Computed values

Q: What does r2SCAN+D4 give for BiLiS2 (space group R-3m, #166) (+1.5% biaxial strain in the (0001) plane)?
A: The energy relative to the unstrained cell is 3.219 meV/atom and the mean in-plane stress, positive in tension is 1.655 GPa.

Task: estimate the PET-OMat-S (machine-learned potential) result for ordered Hf0.75Ti0.25Fe2 (space group R3m, #160) (+0.75% biaxial strain in the (10-10) plane).
Answer: energy relative to the unstrained cell 1.057 meV/atom and mean in-plane stress, positive in tension 1.671 GPa

Q: What does r2SCAN-L give for marcasite-type ruthenium dinitride (+4.5% uniaxial strain along [001], other dimensions held)?
A: The energy relative to the unstrained cell is 21.97 meV/atom and the uniaxial stress, positive in tension is 16.68 GPa.

Q: What does rev-vdW-DF2 give for Sb8Se9 (space group R-3m, #166) (+1% biaxial strain in the (0001) plane)?
A: The energy relative to the unstrained cell is 1.339 meV/atom and the mean in-plane stress, positive in tension is 0.803 GPa.

Q: What does GFN1-xTB (tight binding) give for PtS (space group P42/mmc) (+0.75% biaxial strain in the (001) plane) (remark: doubtful: it relaxed to a cell whose proportions differ from the given one's by over 8%)?
A: The energy relative to the unstrained cell is 0.498 meV/atom and the mean in-plane stress, positive in tension is 0.598 GPa.

Task: estimate the r²SCAN result for CuNbO3 (space group C2/m) (+4.5% uniaxial strain along [100], other dimensions held).
Answer: energy relative to the unstrained cell 8.096 meV/atom and uniaxial stress, positive in tension 4.725 GPa

Task: estimate the MACE-MPA-0 (machine-learned potential) result for ScZrTaO6 (space group P42nm) (+2.25% shear strain between [001] and [110]).
Answer: energy relative to the unstrained cell 1.716 meV/atom and shear stress 1.947 GPa

Q: What does MACE-MPA-0 (machine-learned potential) give for Al5AgW2Nb (space group C2, #5) (+1% biaxial strain in the (100) plane, other dimensions held)?
A: The energy relative to the unstrained cell is 3.003 meV/atom and the mean in-plane stress, positive in tension is 2.944 GPa.

Q: What does r2SCAN+D3(BJ)-ATM give for ordered Cd0.75Zn0.25O (space group P-43m, #215) (+1% biaxial strain in the (110) plane, other dimensions held)?
A: The energy relative to the unstrained cell is 2.359 meV/atom and the mean in-plane stress, positive in tension is 2.488 GPa.

Q: What does r2SCAN+rVV10 give for FeSi (space group Pm-3m) (+1.5% biaxial strain in the (111) plane)?
A: The energy relative to the unstrained cell is 5.725 meV/atom and the mean in-plane stress, positive in tension is 6.086 GPa.

Q: What does LAK give for ceria (CeO2) (space group Fm-3m, #225) (+0.5% biaxial strain in the (111) plane)?
A: The energy relative to the unstrained cell is 0.289 meV/atom and the mean in-plane stress, positive in tension is 1.039 GPa.

Q: What does Stillinger-Weber (force field) give for Hg2ZnCdSTe3 (space group Amm2, #38) (-1.6% biaxial strain in the (001) plane)?
A: The energy relative to the unstrained cell is 2.943 meV/atom and the mean in-plane stress, positive in tension is -0.980 GPa.

Q: What does PET-OMat-S (machine-learned potential) give for Ga8CoLa2 (space group P4/mmm, #123) (+2% uniaxial strain along [100])?
A: The energy relative to the unstrained cell is 2.541 meV/atom and the uniaxial stress, positive in tension is 1.982 GPa.

Task: estimate the PBEsol result for wurtz-stannite CdAg2SiS4 (+1.2% biaxial strain in the (010) plane).
Answer: energy relative to the unstrained cell 1.550 meV/atom and mean in-plane stress, positive in tension 0.972 GPa

Q: What does r²SCAN give for Cs4BaSr3Bi4 (space group I-42m) (+0.8% biaxial strain in the (001) plane)?
A: The energy relative to the unstrained cell is 0.437 meV/atom and the mean in-plane stress, positive in tension is 0.167 GPa.

Task: estimate the PET-OMAD-S (machine-learned potential) result for MoNb4Si3C8 (space group P3m1, #156) (-0.8% biaxial strain in the (0001) plane).
Answer: energy relative to the unstrained cell 1.567 meV/atom and mean in-plane stress, positive in tension -2.541 GPa

Q: What does MACE-MPA-0 (machine-learned potential) give for blue gold (In2Au) (+0.5% biaxial strain in the (110) plane)?
A: The energy relative to the unstrained cell is 0.266 meV/atom and the mean in-plane stress, positive in tension is 0.340 GPa.

Task: estimate the r²SCAN result for Hg5MgS2Te4 (space group P3m1, #156) (+2.4% biaxial strain in the (0001) plane, other dimensions held).
Answer: energy relative to the unstrained cell 10.61 meV/atom and mean in-plane stress, positive in tension 2.119 GPa

Q: What does MEAM (force field) give for MoPd4 (space group R-3m) (+1.5% biaxial strain in the (0001) plane)?
A: The energy relative to the unstrained cell is 5.166 meV/atom and the mean in-plane stress, positive in tension is 3.549 GPa.

Task: estimate the HSE06 result for NiPt7 (space group Fm-3m, #225) (-1% uniaxial strain along [111]) (remark: doubtful: the cells may be in different spin or electronic states, so their differences needn't come from the stated change).
Answer: energy relative to the unstrained cell -79.35 meV/atom and uniaxial stress, positive in tension -3.620 GPa

Q: What does Stillinger-Weber (force field) give for 4H-zinc sulfide (+4.5% shear strain between [1-100] and [11-20])?
A: The energy relative to the unstrained cell is 3.017 meV/atom and the shear stress is 1.194 GPa.

Q: What does PBEsol give for Ni5AgIn9 (space group P31m) (+2% biaxial strain in the (0001) plane, other dimensions held) (remark: doubtful)?
A: The energy relative to the unstrained cell is 10.32 meV/atom.

Q: What does r²SCAN give for Al3B2As5 (space group R3m, #160) (-2.4% biaxial strain in the (10-10) plane)?
A: The energy relative to the unstrained cell is 14.68 meV/atom and the mean in-plane stress, positive in tension is -5.253 GPa.

Task: estimate the SevenNet-0 (machine-learned potential) result for ilmenite-type manganese metagermanate (space group R-3, #148) (-1.5% biaxial strain in the (0001) plane, other dimensions held).
Answer: energy relative to the unstrained cell 6.808 meV/atom and mean in-plane stress, positive in tension -6.836 GPa

Q: What does rSCAN give for Rb2SeBr4 (space group I4/mmm, #139) (+2% biaxial strain in the (110) plane, other dimensions held)?
A: The energy relative to the unstrained cell is 1.874 meV/atom and the mean in-plane stress, positive in tension is 0.423 GPa.

Task: estimate the SOGGA result for HgZn2Se2Te (space group Cm, #8) (+0.75% shear strain between [100] and [010]).
Answer: energy relative to the unstrained cell 0.073 meV/atom and shear stress 0.126 GPa

Q: What does r2SCAN+rVV10 give for YTeH (space group P-6m2) (-2.4% uniaxial strain along [0001])?
A: The energy relative to the unstrained cell is 5.045 meV/atom and the uniaxial stress, positive in tension is -3.404 GPa.

Task: estimate the rev-vdW-DF2 result for SiSb4Te7 (space group P-3m1, #164) (-1.2% biaxial strain in the (0001) plane).
Answer: energy relative to the unstrained cell 2.094 meV/atom and mean in-plane stress, positive in tension -0.899 GPa

Q: What does SevenNet-0 (machine-learned potential) give for BiSc8SbTe6 (space group Fmm2, #42) (-2% uniaxial strain along [010])?
A: The energy relative to the unstrained cell is 1.925 meV/atom and the uniaxial stress, positive in tension is -1.168 GPa.

Q: What does PBEsol give for O3-sodium cobalt oxide (space group R-3m, #166) (+2% biaxial strain in the (0001) plane, other dimensions held)?
A: The energy relative to the unstrained cell is 9.223 meV/atom.

Task: estimate the optPBE-vdW result for ordered Mg0.5Zn0.5Se (space group R3m, #160) (+1.5% biaxial strain in the (0001) plane).
Answer: energy relative to the unstrained cell 3.233 meV/atom and mean in-plane stress, positive in tension 1.383 GPa

Task: estimate the MACE-MPA-0 (machine-learned potential) result for orthorhombic zinc silicon nitride (space group Pna21, #33) (+1% biaxial strain in the (001) plane, other dimensions held).
Answer: energy relative to the unstrained cell 3.101 meV/atom and mean in-plane stress, positive in tension 4.564 GPa